Rh3Ga5 in P-1, Cd substituting for Ga (site 3 of 5), 1 in 20
functional: DFT-r2SCAN
DOS near EF (about ±0.4 eV): 0.249 states/eV per atom

monoclinic TlCrI4 in C2/c, No. 15
functional: r²SCAN+U+rVV10
E_hull: 87 meV atom⁻¹
D_calc: 4.73 g/cc
formation enthalpy with spin-orbit coupling: -0.495 eV atom⁻¹

orthorhombic Cu2LaSbO2SSe in Imm2, No. 44
functional: SevenNet-l3i5+D3(BJ) (machine-learned potential)
B0: 87 GPa

Sr2AlRuO6 in Fm-3m
functional: DFT-r2SCAN
Sr root mean square displacement (1D RMSD) at 298 K: 0.073 Å
Al root mean square displacement (1D RMSD) at 298 K: 0.058 Å
Ru root mean square displacement (1D RMSD) at 298 K: 0.047 Å
O root mean square displacement (1D RMSD) at 298 K: 0.083 Å

GaAlO3 in Pna21, Cr on Ga's site, site 4a at 0.18 0.15 0
functional: r²SCAN with HSE06 band edges
no. of unpaired e⁻ (charge +3): 0.00
no. of unpaired e⁻ (charge +2): 1
no. of unpaired e⁻ (charge +1): 2
no. of unpaired e⁻ (charge 0): 3
no. of unpaired e⁻ (charge -1): 4

orthorhombic BaYAgTeSe2 in Cmcm, No. 63
functional: r²SCAN + SOC
thermoelectric power of the undoped crystal parallel to the a axis at 600 K: 19 μV/K
thermoelectric power of the undoped crystal parallel to the a axis at 900 K: -54 μV/K
intrinsic b-axis thermopower at 600 K: -591 μV/K
intrinsic b-axis thermopower at 900 K: -515 μV/K
intrinsic c-axis thermopower at 600 K: 474 μV/K
intrinsic c-axis thermopower at 900 K: 328 μV/K

monoclinic RbCeNbO5 in C2/c, No. 15
functional: DFT-r2SCAN
nearest-neighbour Nb–O distance: 1.85 Å
nearest-neighbour Ce–O distance: 2.11 Å
nearest-neighbour Rb–O distance: 2.81 Å

orthorhombic SrAg2InGe in Imm2, No. 44
functional: DFT-r2SCAN
single-crystal elastic constant C11: 103 GPa
single-crystal elastic constant C12: 22.5 GPa
single-crystal elastic constant C13: 48.4 GPa
single-crystal elastic constant C22: 105 GPa
single-crystal elastic constant C23: 45.7 GPa
single-crystal elastic constant C33: 100 GPa

tetragonal Cu4HfSe4 in I-42m, No. 121, 300 K
functional: DFT-r2SCAN
lattice component of thermal conductivity (κl): 2.2 W/(m·K)
isotopically pure lattice thermal conductivity: 2.2 W/(m·K)
lattice thermal conductivity at a grain size of 100 nm: 1.4 W/(m·K)
lattice contribution to the thermal diffusivity: 1.2 mm²/s
ρc_v: 1.92 MJ/(m³ K)
heat-capacity-weighted anharmonic phonon linewidth as a percentage of frequency: 4.1

tetragonal MgPbSSe in P4/mmm, No. 123, at the lattice parameters of MgCdSSe
functional: DFT-HSE06
minimum optical phonon frequency ω_min at the Γ point (imaginary modes negative): 75.81 cm⁻¹

orthorhombic Ag2AuCu5 in Amm2, No. 38, pressurized to 15 GPa
functional: DFT-PBEsol
remark: doubtful: two programs disagree under PBEsol
refractive index at 589 nm: 1.097
refractive index at 193 nm: 1.163

amorphous SiO2/largely crystalline HfO2 with a layer of Bi-Ge oxide containing 50% Bi and 50% Ge
functional: DFT-r2SCAN
remark: a learned potential made the glass
threshold voltage shift: -0.493 V
added thickness: 2.933 Å
energy relative to the crystalline oxide, normalised per cation: -0.119 eV

V2GeC in P63/mmc
functional: DFT-r2SCAN
vanadium phonon band centre: 271 cm⁻¹
germanium phonon band centre: 174 cm⁻¹
carbon phonon band centre: 608 cm⁻¹

cubic Zr6RhBi in Pm-3, No. 200
functional: DFT-r2SCAN
ε2 at 0.5 eV excluding the intraband (Drude) term: 85
ε2 at 0.75 eV excluding the intraband (Drude) term: 57
ε2 at 1 eV excluding the intraband (Drude) term: 50
ε2 at 1.25 eV excluding the intraband (Drude) term: 50
ε2 at 1.5 eV excluding the intraband (Drude) term: 54
ε2 at 2 eV excluding the intraband (Drude) term: 25

cubic IrPTe in P213, No. 198
functional: DFT-r2SCAN
piezoelectric stress coefficient e33 maximized over crystal orientation: 0.19 C/m2
piezoelectric coefficient d33 maximized over crystal orientation: 1.0 pC/N
maximum piezoelectric strain constant in shear: 1.8 pC/N
magnitude of the hydrostatic piezoelectric coefficient dh: 0.0 pC/N
maximum longitudinal piezoelectric voltage coefficient g33*: 5.5 mV m/N
max. thickness-mode k²: 0.1 %

GaN, gallium self-interstitial paired with gallium-site aluminum
functional: DFT-HSE06
remark: Al_Ga–Ga_i(+3) has rearranged away from the named sites
metastable (3+/2+) CTL above the VBM: 2.48 eV
metastable (3+/2+) CTL below the CBM: 0.72 eV

cubic MnRuRhGa in F-43m, No. 216
functional: DFT-r2SCAN
d ln μ/d ln V of the magnetic moment μ: 0.71
bulk modulus of elasticity: 211 GPa

trigonal Ag3O in P-31m, No. 162
functional: DFT-r2SCAN
elastic shear modulus: 31.4 GPa
elastic modulus (E): 86.2 GPa
Poisson ratio: 0.37
D_calc: 9.25 g/cc
bulk modulus of elasticity: 111 GPa
universal elastic anisotropy index: 1.9

Mg(0001)–single-layer InSe interface
functional: r²SCAN+rVV10 with HSE06 band edges
remark: the sheet didn't stay whole; this method failed a lab check: a barrier's change between two contacts, against spectra
φBn: 0.351 eV
φBp: 2.06 eV

orthorhombic Cs2PdTe2 in Immm, No. 71
functional: DFT-PBEsol
computed smallest direct gap: 1.319 eV

orthorhombic Er3O2F5 in Pnma, No. 62
functional: DFT-r2SCAN
mean Bader basin volume V_Bader of Er: 12.1 Å^3
mean Bader basin volume V_Bader of O: 12.6 Å^3
mean Bader basin volume V_Bader of F: 12.5 Å^3

amorphous Y2O3-SiO2 (molar ratio 70.9:29.1)
functional: r²SCAN+rVV10
remark: a learned potential made the glass
average BEC of O: -2.27 e
average BEC of Si: 3.15 e
average BEC of Y: 3.68 e

monoclinic PbCd2ZnSe4 in Cm, No. 8, (010)-oriented surface, thickness t = 8.5 Å
functional: DFT (LDA)
surface ionization potential: 5.4 eV

cubic Ca12PdZn6 in Im-3, No. 204
functional: DFT-r2SCAN
DOS at the Fermi level: 0.83 per eV per atom